First-principles data

r²SCAN+rVV10 predicts that 51.5Al2O3–30.3TiO2–18.2SiO2 glass (mol%) (remark: a learned potential made the glass) has a minimum thermal conductivity at room temperature (Cahill-Pohl model) of 1.4 W/m-K, a high-T Cahill-Watson-Pohl minimum thermal conductivity of 1.8 W/m-K, a longitudinal wave velocity of 7.51 km/s and a S-wave velocity of 4.07 km/s.

r²SCAN+rVV10 predicts that Ge36Se42S22 glass (remark: a learned potential made the glass; its conductivities tend to be high) has a minimum thermal conductivity at room temperature (Cahill-Pohl model) of 0.30 W/m-K, a high-T Cahill-Watson-Pohl minimum thermal conductivity of 0.30 W/m-K, a longitudinal wave velocity of 2.45 km/s and a S-wave velocity of 1.36 km/s.